Computed values

* La3AuZn3 (Imm2): r2SCAN meta-GGA La 5d contribution to N(E_F) in states per eV per La atom 1.34, La 4f contribution to N(E_F) in states per eV per La atom 0.16, Au 5d contribution to N(E_F) in states per eV per Au atom 0.067, Zn 3d contribution to N(E_F) in states per eV per Zn atom 0.011
* SrCuAu4Zn2 intermetallic (R-3m, No. 166): r2SCAN meta-GGA Sr 4d contribution to N(E_F) in states per eV per Sr atom 0.47, Cu 3d contribution to N(E_F) in states per eV per Cu atom 0.091, Au 5d contribution to N(E_F) in states per eV per Au atom 0.060, Zn 3d contribution to N(E_F) in states per eV per Zn atom 0.006
* YMgCu2 intermetallic (Fm-3m, No. 225): r2SCAN meta-GGA Y 4d contribution to N(E_F) in states per eV per Y atom 1.47, Cu 3d contribution to N(E_F) in states per eV per Cu atom 0.11
* Zr2Ti3Ni4 intermetallic (P21/c, No. 14): r2SCAN meta-GGA Zr 4d contribution to N(E_F) in states per eV per Zr atom 0.88, Ti 3d contribution to N(E_F) in states per eV per Ti atom 1.07, Ni 3d contribution to N(E_F) in states per eV per Ni atom 0.41
* La3AgAl3Sn2 (P-62m): r2SCAN meta-GGA La 5d contribution to N(E_F) in states per eV per La atom 0.64, La 4f contribution to N(E_F) in states per eV per La atom 0.075, Ag 4d contribution to N(E_F) in states per eV per Ag atom 0.11, Al 3p contribution to N(E_F) in states per eV per Al atom 0.25, Sn 5s contribution to N(E_F) in states per eV per Sn atom 0.017, Sn 5p contribution to N(E_F) in states per eV per Sn atom 0.29
* BaSrPtAu intermetallic (P3m1, No. 156): r2SCAN meta-GGA Ba 5d contribution to N(E_F) in states per eV per Ba atom 0.53, Sr 4d contribution to N(E_F) in states per eV per Sr atom 0.31, Pt 5d contribution to N(E_F) in states per eV per Pt atom 0.12, Au 5d contribution to N(E_F) in states per eV per Au atom 0.045
* barium strontium nickel oxide BaSrNiO4 (I4mm, No. 107): r²SCAN+U Ba 5d contribution to N(E_F) in states per eV per Ba atom 0.049, Sr 4d contribution to N(E_F) in states per eV per Sr atom 0.050, Ni 3d contribution to N(E_F) in states per eV per Ni atom 0.11, O 2p contribution to N(E_F) in states per eV per O atom 0.94
* MnNiRhGa intermetallic (F-43m, No. 216): r2SCAN meta-GGA Mn 3d contribution to N(E_F) in states per eV per Mn atom 0.15, Ni 3d contribution to N(E_F) in states per eV per Ni atom 0.24, Rh 4d contribution to N(E_F) in states per eV per Rh atom 0.31, Ga 4s contribution to N(E_F) in states per eV per Ga atom 0.029, Ga 4p contribution to N(E_F) in states per eV per Ga atom 0.22
* yttrium magnesium germanide Y2MgGe2 (P4/mbm, No. 127): r2SCAN meta-GGA Y 4d contribution to N(E_F) in states per eV per Y atom 0.43, Ge 4s contribution to N(E_F) in states per eV per Ge atom 0.003, Ge 4p contribution to N(E_F) in states per eV per Ge atom 0.13
* ordered Sc3In0.75Al0.25 (P4/mmm, No. 123): r2SCAN meta-GGA Sc 3d contribution to N(E_F) in states per eV per Sc atom 0.70, In 5s contribution to N(E_F) in states per eV per In atom 0.003, In 5p contribution to N(E_F) in states per eV per In atom 0.16, Al 3p contribution to N(E_F) in states per eV per Al atom 0.17
* Zr3PtS (Cmcm): r2SCAN meta-GGA Zr 4d contribution to N(E_F) in states per eV per Zr atom 0.96, Pt 5d contribution to N(E_F) in states per eV per Pt atom 0.29, S 3p contribution to N(E_F) in states per eV per S atom 0.058
* LaAgGa intermetallic (C2/m, No. 12): r2SCAN meta-GGA La 5d contribution to N(E_F) in states per eV per La atom 0.84, La 4f contribution to N(E_F) in states per eV per La atom 0.096, Ag 4d contribution to N(E_F) in states per eV per Ag atom 0.055, Ga 4s contribution to N(E_F) in states per eV per Ga atom 0.022, Ga 4p contribution to N(E_F) in states per eV per Ga atom 0.50
* Ti3Mn2In intermetallic (P4/mmm, No. 123): r2SCAN meta-GGA Ti 3d contribution to N(E_F) in states per eV per Ti atom 0.51, Mn 3d contribution to N(E_F) in states per eV per Mn atom 0.23, In 5s contribution to N(E_F) in states per eV per In atom 0.007, In 5p contribution to N(E_F) in states per eV per In atom 0.15
* Na3PTe4 (I-43m, No. 217): r²SCAN+rVV10 P 3p contribution to N(E_F) in states per eV per P atom 0.001, Te 5s contribution to N(E_F) in states per eV per Te atom 0.00, Te 5p contribution to N(E_F) in states per eV per Te atom 0.088
* yttrium iron copper germanide YFeCuGe2 (I-4m2, No. 119): r2SCAN meta-GGA Y 4d contribution to N(E_F) in states per eV per Y atom 0.61, Fe 3d contribution to N(E_F) in states per eV per Fe atom 0.99, Cu 3d contribution to N(E_F) in states per eV per Cu atom 0.082, Ge 4s contribution to N(E_F) in states per eV per Ge atom 0.028, Ge 4p contribution to N(E_F) in states per eV per Ge atom 0.16
* barium lanthanum cobalt arsenide BaLaCo4As4 (P4/mmm, No. 123): r2SCAN meta-GGA Ba 5d contribution to N(E_F) in states per eV per Ba atom 0.40, La 5d contribution to N(E_F) in states per eV per La atom 0.34, La 4f contribution to N(E_F) in states per eV per La atom 0.10, Co 3d contribution to N(E_F) in states per eV per Co atom 0.74, As 4s contribution to N(E_F) in states per eV per As atom 0.036, As 4p contribution to N(E_F) in states per eV per As atom 0.31
* Li13Sn5 intermetallic (P-3m1, No. 164): r2SCAN meta-GGA Sn 5s contribution to N(E_F) in states per eV per Sn atom 0.012, Sn 5p contribution to N(E_F) in states per eV per Sn atom 0.50
* ScPt2Zn3 intermetallic (P6/mmm, No. 191): r2SCAN meta-GGA Sc 3d contribution to N(E_F) in states per eV per Sc atom 1.24, Pt 5d contribution to N(E_F) in states per eV per Pt atom 0.18, Zn 3d contribution to N(E_F) in states per eV per Zn atom 0.014
* Sc5Ir2Ga5 intermetallic (Immm, No. 71): r2SCAN meta-GGA Sc 3d contribution to N(E_F) in states per eV per Sc atom 0.81, Ir 5d contribution to N(E_F) in states per eV per Ir atom 0.49, Ga 4s contribution to N(E_F) in states per eV per Ga atom 0.025, Ga 4p contribution to N(E_F) in states per eV per Ga atom 0.34
* mercury indium telluride HgIn4Te3 (P2/c, No. 13): r²SCAN+rVV10 Hg 5d contribution to N(E_F) in states per eV per Hg atom 0.011, In 5s contribution to N(E_F) in states per eV per In atom 0.17, In 5p contribution to N(E_F) in states per eV per In atom 0.20, Te 5s contribution to N(E_F) in states per eV per Te atom 0.020, Te 5p contribution to N(E_F) in states per eV per Te atom 0.25
* calcium zinc tantalum nitride Ca4ZnTa3N8 (R-3m, No. 166): r2SCAN meta-GGA Ca 3d contribution to N(E_F) in states per eV per Ca atom 0.13, Zn 3d contribution to N(E_F) in states per eV per Zn atom 0.004, Ta 5d contribution to N(E_F) in states per eV per Ta atom 0.36, N 2p contribution to N(E_F) in states per eV per N atom 0.055
* Ba4LaMg5 intermetallic (P4/mmm, No. 123): r2SCAN meta-GGA Ba 5d contribution to N(E_F) in states per eV per Ba atom 1.01, La 5d contribution to N(E_F) in states per eV per La atom 1.30, La 4f contribution to N(E_F) in states per eV per La atom 0.12
* barium lanthanum rhenium oxide Ba2LaReO6 (Fm-3m, No. 225): r2SCAN meta-GGA Ba 5d contribution to N(E_F) in states per eV per Ba atom 0.11, La 5d contribution to N(E_F) in states per eV per La atom 0.063, La 4f contribution to N(E_F) in states per eV per La atom 0.077, Re 5d contribution to N(E_F) in states per eV per Re atom 2.36, O 2p contribution to N(E_F) in states per eV per O atom 0.22
* MgPdAu6 intermetallic (Fmmm, No. 69): r2SCAN meta-GGA Pd 4d contribution to N(E_F) in states per eV per Pd atom 0.31, Au 5d contribution to N(E_F) in states per eV per Au atom 0.085